Calculated properties

We ran DFT-r2SCAN on GaNdBaO4 (P212121, orthorhombic) and found that its mean on-site force constant Φ_ii of Ba is 109 N/m, its mean on-site force constant Φ_ii of Nd is 204 N/m, its mean on-site force constant Φ_ii of Ga is 372 N/m and its mean on-site force constant Φ_ii of O is 168 N/m.
When the V_Si defect in orthorhombic silicon phosphide (Wyckoff position 4a at (0, 0.2, 0.44), chemical potentials most favourable to the defect) is calculated with r2SCAN+rVV10 with HSE06 band edges (remark: further charges may be stable), the formation energy (E_F = E_g/2) is 2.20 eV.
When BaFe2P4O14 (P-1, triclinic) (calculated at 600 K) is calculated with r2SCAN+U, the a-axis phonon thermal conductivity κ_ph is 1.8 W/mK, the κ_L,b is 1.7 W/mK and the κ_ph ∥ c is 1.8 W/mK.
When Ba3Zn3TeO14P2 (P321, trigonal) is calculated with DFT-r2SCAN, the bulk modulus B is 88 GPa.